Computed values

r²SCAN gives SrMg2Au2Ga2 [R-3m] a resistivity × MFP, worst axis of 19.8 ×10⁻¹⁶ Ω m².
r²SCAN predicts that the lanthanum palladium selenide LaPd₄Se₂ [P4₂/mnm] has an ε′(633 nm) of 1.9 and an imaginary dielectric function ε_2(633 nm) of 19.
r2SCAN+rVV10 shifted to the HSE06 gap gives AuCN [P6mm] a n_⊥c (λ = 589 nm) of 3.28 and a refractive index at 589 nm for light polarized along c of 2.68.
r²SCAN predicts that LaIrO3 [Pnma] (at 300 K) has an a-axis lattice thermal conductivity of a single 100 nm grain of 5.3 W/m·K, a b-axis lattice thermal conductivity of a single 100 nm grain of 4.4 W/m·K and a κ_L along c in a single 100 nm grain of 4.3 W/m·K.
PBEsol predicts that platinum-site aluminum in platinum palladium indium germanide PtPd₄InGe [P4/mmm] (1 in 4) has a near-Fermi-level density of states (DOS, window half-width ≈ 0.4 eV) of 0.237 states/eV per atom.
r2SCAN+rVV10 predicts that AgIn₅Te₄Se₄ [P4̄2m] has an energy above the ground-state hull of 11 meV/atom, a cohesive energy (E_coh) of 3.16 eV/atom, a mass density of 5.65 g/cc and a ΔE_f with SOC of -0.503 eV/atom.
r2SCAN+U predicts that AlCr2VO6 [R3] has an Al-projected mean phonon frequency of 405 1/cm, a Cr-projected mean phonon frequency of 321 1/cm, a V-projected mean phonon frequency of 301 1/cm and an O-projected mean phonon frequency of 495 1/cm.
r2SCAN+rVV10 gives GeS [P3m1] (remark: without LO-TO splitting) a highest phonon wavenumber at q = 0 (without LO–TO splitting) of 373 1/cm.
PBEsol gives V3WO8 [Immm] a calculated energy band gap of 0.00 eV.
WC predicts that CsBaHgBi [F-43m] has a m_e* of 0.15 m₀.
r2SCAN+U predicts that the copper gold chromium oxide CuAuCrO₅ [C2/m] has a maximum on-site magnetic moment of 0.63 μB, a saturation magnetisation μ_0M_s of 0.00 T and an energy change from FM to the most stable non-FM ordering of -52 meV per magnetic atom.
r²SCAN gives La3PN5 [I4/mcm] a density of electronic states at ε_F of 0.32 per eV per atom.
r²SCAN predicts that LiPbVO5 [C2/c] has an energy spacing of the two uppermost valence bands of 0.02 eV.
r2SCAN+rVV10 predicts that AcMgGeBr [R3̄m] has a m_e* of 0.56 m₀.
r²SCAN predicts that intermetallic Ag₅In₂Ga₄ [C2/m] has an interband contribution to ε_2 at 3 eV of 8.5 and an interband contribution to ε_2 at 5 eV of 3.0.
AFQMC on cohesion (against r2SCAN) predicts that Li₂SiTeO₆ [R3] has a cohesive energy correction ΔE_coh from AFQMC of 0.01 eV/atom.
r2SCAN+U predicts that the cobalt iron oxide Co₂FeO₄ [Imma] has a vibrational contribution to the free energy at 50 K of 72 meV/atom, a vibrational contribution to the free energy at 100 K of 71 meV/atom, a vibrational contribution to the free energy at 200 K of 64 meV/atom, a vibrational contribution to the free energy at 298 K of 51 meV/atom, a vibrational contribution to the free energy at 600 K of -24 meV/atom and a vibrational contribution to the free energy at 1000 K of -179 meV/atom.
HSE06 + SOC gives p-type carriers in ordered Na₀.₅Li₂.₅Sn₂ [R3m] an absolute Seebeck coefficient S(T = 300 K) at doping level N = 1e+18 cm⁻³ of -9 uV/K, an absolute Seebeck coefficient S(T = 300 K) at doping level N = 1e+19 cm⁻³ of -9 uV/K and an absolute Seebeck coefficient S(T = 300 K) at doping level N = 1e+20 cm⁻³ of -9 uV/K.
r²SCAN predicts that Ca₂N₂I [C2/c] has a N quadrupolar coupling magnitude of 3.53 MHz, a highest pure quadrupole resonance frequency of nitrogen of 2.76 MHz, a zz component of the I electric-field-gradient tensor in its principal axis system of 16.7 ×10²¹ V/m², a η_Q(I) of 0.41, an I quadrupolar coupling magnitude of 278 MHz and a highest pure quadrupole resonance frequency of iodine of 80.7 MHz.
HSE06 predicts that the indium fluoride InF₂ [C2/m] has a calculated direct band gap of 3.45 eV and a calculated E_g^SOC of 3.30 eV.
r²SCAN predicts that the scandium zinc carbide Sc₃ZnC₄ [Immm] has a closest C–C contact distance of 1.41 Å, a Zn–C nearest-neighbor distance of 2.23 Å and a Sc–C nearest-neighbor distance of 2.33 Å.
r2SCAN with HSE06 band edges gives oxygen-site chlorine in zinc molybdenum oxide Zn₃Mo₂O₉ [P2₁/m] (site 2e at 0.58 0.25 0.16, in the growth that favours it most) a formation energy at the VBM for charge state +1 of -1.04 eV and a formation energy at the VBM for charge state 0 of 2.07 eV.
r²SCAN gives NbPtZn [Immm] an interband contribution to ε_2 at 3 eV of 19 and an interband contribution to ε_2 at 5 eV of 12.
r2SCAN+U predicts that the magnesium iron vanadium oxide Mg₁₄FeVO₁₆ [P4/mmm] has an energy above the ground-state hull of 30 meV/atom and a mass density of 3.87 g/cc.